Simulation summary

[PET-OMAD-S (machine-learned potential)] BeZn4Te5 (R3m): unit cell volume (hexagonal axes) = 805.2 Å³, number of formula units Z = 3
[PBEsol] Ga5As2Sb3 (I-4m2): cell volume V = 522.3 Å³, number of formula units Z = 2, volume per atom = 26.11 Å³
[PET-OMat-S (machine-learned potential)] La₄Rh₄AgAu (C2/m): cell volume V (20 atoms) = 475.4 Å³
[r2SCAN] Y₃AgAu₂Cu₃In₃ (Imm2): volume of the conventional unit cell (24 atoms) = 470.4 Å³
[revPBE] Co₄GeSi₃ (Pm): cell volume V = 98.38 Å³, number of formula units Z = 1
[PBE] tantalum(V) oxide (Ta₂O₅) (Pmmn): volume of the unit cell = 198.4 Å³, number of atoms in the cell = 14, volume per atom = 14.17 Å³
[AM05] NaLiSrSiO₄ (I4̄): unit cell volume (16 atoms) = 192.9 Å³
[PET-OMat-S+D3(BJ) (machine-learned potential)] ordered BiSI₀.₇₅Cl₀.₂₅ (P3m1): unit-cell volume (12 atoms) = 375.1 Å³, volume per atom = 31.26 Å³
[r2SCAN+rVV10] Y3TeSe2 (P-3m1): unit cell volume (Z = 1) = 152.0 Å³
[HSE06] Rb₃BAs₂ (C2/c): cell volume (Z = 4) = 847.4 Å³
[PBE+U] MnPdPt₂O₆ (Cmmm): cell volume V (Z = 2) = 234.6 Å³, volume per atom = 11.73 Å³
[r2SCAN] Ba₂Ca(BO₃)₂ (R3̄m): conventional cell volume (hexagonal axes, Z = 3) = 456.4 Å³
[r2SCAN] magnesium sulphide (MgS) (F4̄3m): conventional cell volume = 180.7 Å³, number of atoms in the cell = 8
[r2SCAN-L] Hf₂Zr₂CN₃ (P4/mmm): unit cell volume = 96.39 Å³, number of formula units Z = 1
[MACE-MPA-0 (machine-learned potential)] ordered La₄N₂S₁.₅Se₁.₅ (Pm): volume of the unit cell = 462.2 Å³, number of atoms in the cell = 18
[PBEsol+D3] Lu₂CCl₂ (C2/m): unit cell volume = 190.1 Å³, number of formula units Z = 2
[r2SCAN] K₂SnTaO₆ (Fm3̄m): volume of the conventional unit cell (40 atoms) = 527.1 Å³
[PBEsol] W₂RuPt (I4/mmm): unit cell volume (Z = 2) = 118.0 Å³, volume per atom = 14.75 Å³
[r2SCAN] SrBeGe (P4/nmm): volume of the unit cell (6 atoms) = 127.7 Å³
[PBEsol] marcasite-type FeSe2 (Pnnm): cell volume V = 95.49 Å³, number of atoms in the cell = 6
[rev-vdW-DF2] Li₂CuSb (F4̄3m): unit cell volume (Z = 4) = 257.5 Å³
[rev-vdW-DF2] tin monotelluride (SnTe) (Cmcm): cell volume V = 254.8 Å³, number of formula units Z = 4
[HSE06] YHfNO₂ (I2₁2₁2₁): cell volume V (20 atoms) = 258.1 Å³
[RPBE] InGa₂N₃ (P3m1): cell volume = 80.98 Å³, number of atoms in the cell = 6